| crystal | space group | method | sliding energy barrier [meV Å⁻²] | energy barrier for interlayer sliding at the more resistant gap if two exist [meV Å⁻²] |
|---|---|---|---|---|
| As1 Te2 | C2/m, #12 | r²SCAN+D4 | 2.39 | 2.39 |